| formula | space group | theory | remark | total magnetic moment per formula unit [μB] |
|---|---|---|---|---|
| Zr3Pb2C2 | R-3m | r2SCAN+rVV10 | - | 0.00 |
| FeVW4Se12 | Pm | DFT-r2SCAN | - | 0.00 |
| Y3GaN | Pm-3m | DFT-PBEsol | - | 0.00 |
| TiVPd10 | C2/m | BEEF-vdW | another spin order may be lower | 1.22 |
| Si3N4 | R-3 | DFT-r2SCAN | - | 0.00 |
| Ba2Mg3F10 | C2/m | DFT-r2SCAN | - | 0.00 |
| RuAl4Ni5 | P3m1 | PBEsol+SOC | another spin order may be lower | 1.85 |
| Lu3Zn2Ga3WO14 | P321 | DFT-r2SCAN | - | 0.00 |
| Na2CuAlP2 | Ibam | r2SCAN+rVV10 | - | 0.00 |
| Cs4PbSbF3 | P3m1 | rev-vdW-DF2 | - | 0.00 |
| VHI | P6_3/mmc | MS2 | another spin order may be lower | 3.0 |
| FeNi3 | Fm-3m | DFT (LDA) | another spin order may be lower | 4.15 |
| TiTa4As3P2 | P63/mmc | DFT-r2SCAN | - | 0.00 |
| Sr2NiCoO6 | P4/mmm | DFT-PBEsol | another spin order may be lower | 3.64 |
| Ni3Cu | P4/mmm | DFT-r2SCAN | other calculations of this phase find no net moment | 1.91 |
| BaZn4O5 | Pca2_1 | DFT-r2SCAN | - | 0.00 |